At the r²SCAN level, CdNa2O2 (space group P2_1/c) shows a main component Vzz of the EFG tensor at Cd of -15.8 ×10²¹ V/m² and a Cd-site field-gradient asymmetry parameter of 0.76.
At the r²SCAN level, Sr2RhZn3Ge4 (space group P-4m2) shows a theoretical energy gap of 0.00 eV.